Task: estimate the DFT (LDA) result for MgTiIrGa in F-43m.
Answer: cell volume V (16 atoms) 229.2 Å³

Task: estimate the PET-OMAD-S (machine-learned potential) result for HfAg5 in P-62m.
Answer: cell volume V 103.2 Å³ and number of atoms in the cell 6

Task: estimate the DFT-PBEsol result for Pr2CuNi3B4 in C222.
Answer: cell volume V 245.3 Å³ and number of atoms in the cell 20

Task: estimate the r2SCAN+rVV10 result for Y2CuO4 in I4/mmm.
Answer: cell volume V 164.9 Å³ and number of atoms in the cell 14

Q: What does DFT (LDA) give for AuAl in P-6m2?
A: The cell volume V is 35.89 Å³, the number of atoms in the cell is 2 and the volume per atom is 17.95 Å³.

Task: estimate the r2SCAN+SOC result for Cs2ZnF5 in P4/mmm.
Answer: cell volume V (8 atoms) 170.8 Å³

Task: estimate the DFT (LDA) result for BaPbSn2O6 in Pmm2.
Answer: cell volume V (10 atoms) 135.5 Å³

Task: estimate the r2SCAN+rVV10 result for Na2AgAs in Pnma.
Answer: cell volume V (Z = 4) 361.3 Å³

Q: What does DFT-r2SCAN give for ZnHfF6 in R-3?
A: The cell volume V (hexagonal axes) is 348.2 Å³ and the number of formula units Z is 3.

Task: estimate the MACE-MPA-0 (machine-learned potential) result for Cu2AlSi2 in P-3m1.
Answer: cell volume V (Z = 1) 74.65 Å³

Q: What does DFT-r2SCAN give for Mg2V8O15 in C2/c?
A: The cell volume V (Z = 4) is 989.0 Å³.

Task: estimate the PET-OMAD-S (machine-learned potential) result for La2Au6SnSiAl2 in C2/m.
Answer: cell volume V 478.4 Å³ and number of atoms in the cell 24

Task: estimate the MACE-MPA-0 (machine-learned potential) result for LaMn2Si2 in I4/mmm.
Answer: cell volume V (Z = 2) 173.8 Å³

Q: What does DFT-r2SCAN give for Sr3InIrO6 in R-3c?
A: The cell volume V (hexagonal axes, 66 atoms) is 927.3 Å³.

Task: estimate the DFT-r2SCAN result for Ba2PbTiO6 in Pmc21.
Answer: cell volume V 290.2 Å³ and number of formula units Z 2

Task: estimate the PET-OMat-S (machine-learned potential) result for rhombohedral germanium telluride.
Answer: cell volume V (hexagonal axes, Z = 3) 170.1 Å³